CuNi2CrO6 (space group P1) by r²SCAN+U → volume 11 Å³ per atom
CsAuSe3 (space group C2/c), +3.6% shear strain between [001] and [010] by PBEsol → lowest optical phonon at the zone centre (negative if imaginary) 22.57 cm⁻¹